[rVV10] Nb2Te (space group #129): cell volume = 134.5 Å³, number of formula units Z = 2, volume per atom = 22.42 Å³
[r2SCAN] Sc7BiO4Te8 (space group #107): cell volume = 946.7 Å³, number of atoms in the cell = 40, volume per atom = 23.67 Å³